DFT (PBEsol) run on orthorhombic InVO₄ [Cmcm] finished: cell volume = 326.4 Å³, number of atoms in the cell = 24
PBE+U run on orthorhombic Ni₂BO₃F [Pnma] finished: volume of the conventional unit cell = 276.4 Å³, number of atoms in the cell = 28, volume per atom = 9.870 Å³
DFT (r2SCAN) run on AgCu2I4 [I-4] finished: unit cell volume (Z = 2) = 455.3 Å³, volume per atom = 32.52 Å³
DFT (r2SCAN) run on monoclinic InGa₇N₈ [Cm] finished: unit cell volume = 380.8 Å³, number of formula units Z = 2
DFT (r2SCAN) run on MgZr2N3Br [P4/mmm] finished: unit cell volume = 100.7 Å³, number of formula units Z = 1
MACE-MPA-0 (machine-learned potential) run on orthorhombic MgIr₂N₆ [Cmmm] finished: conventional cell volume (Z = 4) = 413.7 Å³
DFT (PBEsol) run on monoclinic Ca₃Hf₂TaN₆ [C2/m] finished: conventional cell volume (Z = 2) = 297.4 Å³
optB88-vdW run on 1T-TaTe₂ [P-3m1] finished: unit cell volume = 83.43 Å³, number of formula units Z = 1
DFT (r2SCAN) run on CuInS2 [R3m] finished: conventional cell volume (hexagonal axes) = 254.9 Å³, number of atoms in the cell = 12
DFT (PBEsol) run on orthorhombic BC₂As [Pmm2] finished: unit cell volume (4 atoms) = 36.69 Å³
DFT (LDA) run on rhombohedral KScSeTe [R3m] finished: unit cell volume (hexagonal axes, 12 atoms) = 326.5 Å³, volume per atom = 27.21 Å³
DFT (PBEsol) run on monoclinic PdPtAs₄ [P2₁/c] finished: cell volume (12 atoms) = 214.3 Å³
DFT (r2SCAN) run on orthorhombic V₆Al₂C [Immm] finished: unit cell volume = 233.6 Å³, number of formula units Z = 2
PET-OMAD-S (machine-learned potential) run on tetragonal ZrP₂S₆ [P4₂/m] finished: cell volume V (Z = 2) = 425.1 Å³, volume per atom = 23.62 Å³
SevenNet-0 (machine-learned potential) run on L10 NiFe [P4/mmm] finished: cell volume V = 22.60 Å³, number of atoms in the cell = 2
DFT (r2SCAN) run on monoclinic Pd₆NiIn₂ [C2/m] finished: unit-cell volume = 280.4 Å³, number of formula units Z = 2
SevenNet-l3i5 (machine-learned potential) run on orthorhombic Co₇Pt [Immm] finished: unit cell volume = 185.9 Å³, number of atoms in the cell = 16
r²SCAN+U run on monoclinic Na₃FeF₆ [P2₁/c] finished: unit cell volume (20 atoms) = 246.6 Å³
r²SCAN+rVV10 run on orthorhombic K₂AgNbO₄ [Amm2] finished: volume of the conventional unit cell (Z = 2) = 254.7 Å³, volume per atom = 15.92 Å³
DFT (r2SCAN) run on hexagonal YTi₃Mo₂Fe₁₂ [P-62m] finished: conventional cell volume = 495.0 Å³, number of atoms in the cell = 36
DFT (r2SCAN) run on trigonal CsK₂I₃ [P-3m1] finished: cell volume = 294.2 Å³, number of atoms in the cell = 6
PET-OMAD-S (machine-learned potential) run on orthorhombic ZnO [Pnma] finished: volume of the unit cell = 193.5 Å³, number of atoms in the cell = 16
r²SCAN+rVV10 run on orthorhombic Ba₃GaSb₃ [Cmce] finished: cell volume V (56 atoms) = 2143 Å³, volume per atom = 38.26 Å³
DFT (PBEsol) run on tetragonal MgLa₂Li₃Al₄ [P-4m2] finished: conventional cell volume = 217.3 Å³, number of formula units Z = 1, volume per atom = 21.73 Å³
r²SCAN+rVV10 run on cubic InBF₄ [F-43m] finished: volume of the conventional unit cell (Z = 4) = 416.2 Å³, volume per atom = 17.34 Å³
DFT (PBEsol) run on rhombohedral Hg₆S₃Se₂Te [R3m] finished: unit-cell volume (hexagonal axes) = 1006 Å³, number of formula units Z = 3
EAM (force field) run on Fe2Ni [P-3m1] finished: volume of the conventional unit cell = 69.88 Å³, number of atoms in the cell = 6, volume per atom = 11.65 Å³
DFT (r2SCAN) run on Rb3Ag2F11 [I4/mmm] finished: volume of the conventional unit cell = 582.4 Å³, number of formula units Z = 2, volume per atom = 18.20 Å³
DFT (r2SCAN) run on hexagonal Ti₅Sn₃O [P6₃/mcm] finished: unit-cell volume = 299.7 Å³, number of formula units Z = 2, volume per atom = 16.65 Å³
r²SCAN+rVV10 run on hexagonal LiBaSb [P6₃/mmc] finished: unit cell volume (6 atoms) = 190.2 Å³
DFT (PBEsol) run on monoclinic Cs₂Hg₃I₈ [Cm] finished: unit cell volume = 1160 Å³, number of atoms in the cell = 26
vdW-DF2 run on rhombohedral InGa₄Sb₅ [R3m] finished: unit-cell volume (hexagonal axes) = 1034 Å³, number of atoms in the cell = 30